Calculated properties

formula, symmetry, functional, remark, result
Zn₂GaPN₄, I4̄, DFT-HSE06, -, volume of the unit cell 170.0 Å³; number of atoms in the cell 16
MgBeZn2Te4, P3m1, DFT-PBEsol, -, volume of the unit cell (Z = 1) 221.4 Å³
Ru₃Al, Fm3̄m, AM05, -, volume of the unit cell 216.9 Å³; number of formula units Z 4
B3Sb2As, Imm2, DFT-PBEsol, -, volume of the unit cell 196.4 Å³; number of formula units Z 2
Li₂PrZnSb₂, P3m1, r2SCAN+rVV10, -, volume of the unit cell (Z = 1) 132.2 Å³; volume per atom 22.03 Å³
RuFeO₃, Amm2, SevenNet-0 (machine-learned potential), not the ground state; doubtful: it relaxed to a cell whose proportions differ from the given one's by over 8%, volume of the unit cell (Z = 2) 128.0 Å³
Ag4Zn2InGa, Cmmm, DFT-HSE06, -, volume of the unit cell 278.8 Å³; number of formula units Z 2; volume per atom 17.43 Å³
LaThBe4B4, P4/mmm, DFT-r2SCAN, -, volume of the unit cell 118.7 Å³; number of formula units Z 1
Nb₂Mo₃, R3̄m, DFT-PBEsol, -, "volume of the unit cell (hexagonal axes, 15 atoms) 241.8 Å³"
Zr₂IrN₂, I4/mmm, DFT-r2SCAN, -, volume of the unit cell 126.6 Å³; number of formula units Z 2
D019 WIr₃, -, DFT-r2SCAN, -, volume of the unit cell (Z = 2) 115.4 Å³; volume per atom 14.43 Å³
InAl4Sb4As, I-4, PET-OMAD-S+D3(BJ) (machine-learned potential), -, volume of the unit cell 554.2 Å³; number of formula units Z 2